Simulation summary

We ran r²SCAN on Ge4 Hf1 Ta2 V4 Zr1 (space group I4mm, no. 107) and found that its conventional cell volume is 379.9 Å³ and its number of formula units Z is 2.
We ran r2SCAN+rVV10 on Pm1 S3 Tl3 (space group P2₁/m, no. 11) and found that its conventional cell volume (Z = 2) is 414.0 Å³ and its volume per atom is 29.57 Å³.
We ran r2SCAN+rVV10 on Hf2 Rb1 Sc1 Te6 (space group P-31m, no. 162) and found that its conventional cell volume is 383.8 Å³, its number of formula units Z is 1 and its volume per atom is 38.38 Å³.
We ran GGA-PBE on Al2 Ga1 O6 Y1 (space group R32, no. 155) and found that its conventional cell volume (hexagonal axes) is 637.2 Å³ and its number of formula units Z is 6.
When Ca1 Cs4 Na3 Sb1 Te3 (space group C2/m, no. 12) is calculated with r2SCAN+rVV10, the conventional cell volume is 1937 Å³ and the number of atoms in the cell is 48.
We ran r²SCAN on Mg4 Ni3 Zn3 (space group P6₃/mmc, no. 194) and found that its conventional cell volume is 300.6 Å³ and its number of formula units Z is 2.
We ran GGA-PBE on Cr1 Nd1 Sb3 (space group Pbcm, no. 57) and found that its conventional cell volume (20 atoms) is 502.6 Å³ and its volume per atom is 25.13 Å³.
We ran PET-OMAD-S+D3(BJ) (machine-learned potential) on Cd2 O7 Sb2 (space group Fd-3m, no. 227) and found that its conventional cell volume (88 atoms) is 1083 Å³.
We ran LAK on B2 CsI and found that its conventional cell volume is 98.58 Å³ and its number of atoms in the cell is 2.
We ran r2SCAN+D3(BJ)-ATM on Sn1 Te5 (space group P2/m, no. 10) and found that its conventional cell volume (Z = 1) is 194.0 Å³ and its volume per atom is 32.33 Å³.
We ran GFN1-xTB (tight binding) on C1 Ge3 Si4 (space group Amm2, no. 38) and found that its conventional cell volume (16 atoms) is 323.0 Å³ and its volume per atom is 20.18 Å³.
We ran LC-ωPBE on RbK3Na2As2 (space group P3m1) and found that its conventional cell volume is 259.8 Å³, its number of formula units Z is 1 and its volume per atom is 32.47 Å³.
We ran GGA-PBEsol on Al4 Fe1 Rh2 (space group I4/mmm, no. 139) and found that its conventional cell volume is 196.6 Å³, its number of atoms in the cell is 14 and its volume per atom is 14.05 Å³.
When HfTaO3N (space group Pc) is calculated with HSE, the conventional cell volume (Z = 2) is 129.6 Å³.
We ran r²SCAN on Al2 Co1 Cu1 (space group Fm-3m, no. 225) and found that its conventional cell volume (Z = 4) is 193.8 Å³.
We ran PET-OMAD-S (machine-learned potential) on AgAlSiS4 (space group I-4) and found that its conventional cell volume is 288.1 Å³ and its number of atoms in the cell is 14.
When Co1 Hf1 Ru1 Si1 (space group F-43m, no. 216) is calculated with r²SCAN, the conventional cell volume is 222.4 Å³, the number of formula units Z is 4 and the volume per atom is 13.90 Å³.
When B1 C1 Nd2 (space group C2/m, no. 12) is calculated with optB86b-vdW, the conventional cell volume is 339.4 Å³, the number of formula units Z is 4 and the volume per atom is 21.21 Å³.
When Ge2 Ni1 Pt1 Ti2 (space group P-4m2, no. 115) is calculated with r²SCAN, the conventional cell volume is 97.25 Å³ and the number of atoms in the cell is 6.
When C6 Mo1 Ta3 V2 (space group P4mm, no. 99) is calculated with PET-OMat-S (machine-learned potential), the conventional cell volume (12 atoms) is 125.9 Å³.
When Ba1 Co1 Cs1 F6 (space group Imma, no. 74) is calculated with r2SCAN+U, the conventional cell volume is 674.6 Å³ and the number of atoms in the cell is 36.
We ran r²SCAN on In2 Sc1 Zr1 (space group Cmmm, no. 65) and found that its conventional cell volume is 176.8 Å³, its number of atoms in the cell is 8 and its volume per atom is 22.10 Å³.
We ran r²SCAN on Ge1 Ni2 Pd2 Si1 (space group P4mm, no. 99) and found that its conventional cell volume is 78.20 Å³ and its number of formula units Z is 1.
We ran r2SCAN+SOC on Au2 In1 Sb1 Sn1 (space group P3m1, no. 156) and found that its conventional cell volume (5 atoms) is 121.4 Å³.